Simulation summary

## triclinic Fe$_{4}$PdNi$_{7}$ (space group P$\bar{1}$, No. 2)
GGA-PBEsol results
volume of the conventional unit cell: 133.0 Å³
number of atoms in the cell: 12

## trigonal SrInP (space group P3m1, No. 156)
r²SCAN results
volume of the conventional unit cell: 85.76 Å³
number of atoms in the cell: 3

## tetragonal Cu$_{2}$TcOCl$_{4}$ (space group P4/m, No. 83)
r2SCAN+rVV10 results
volume of the conventional unit cell: 185.6 Å³
number of formula units Z: 1

## MoCo7 (space group P-6m2)
r²SCAN results
remark: doubtful
volume of the conventional unit cell (8 atoms): 89.05 Å³

## rhombohedral RbSnSb (space group R3m, No. 160)
r²SCAN results
volume of the conventional unit cell (hexagonal axes): 354.1 Å³
number of formula units Z: 3

## tetragonal MgPt (space group P4/mmm, No. 123)
GGA-PBEsol results
volume of the conventional unit cell: 30.66 Å³
number of atoms in the cell: 2
volume per atom: 15.33 Å³

## Bi11In20MoSe48 (space group P1)
r2SCAN+rVV10 results
volume of the conventional unit cell (80 atoms): 2264 Å³
volume per atom: 28.30 Å³

## cubic Ta$_{3}$Fe$_{3}$O (space group Fd$\bar{3}$m, No. 227)
r²SCAN results
volume of the conventional unit cell: 1474 Å³
number of formula units Z: 16

## tetragonal BaMgIrIn$_{2}$ (space group P4/mmm, No. 123)
r²SCAN results
volume of the conventional unit cell: 137.6 Å³
number of atoms in the cell: 5
volume per atom: 27.51 Å³

## Ca3Sc2ZrO9 (space group P-3m1)
r²SCAN results
volume of the conventional unit cell: 206.6 Å³
number of atoms in the cell: 15
volume per atom: 13.78 Å³

## AgInSiSe4 (space group I-4)
PET-MAD-S 1.6 (machine-learned potential) results
volume of the conventional unit cell (14 atoms): 364.0 Å³

## monoclinic Ge$_{2}$SiC (space group Cm, No. 8)
r²SCAN results
volume of the conventional unit cell: 257.0 Å³
number of formula units Z: 4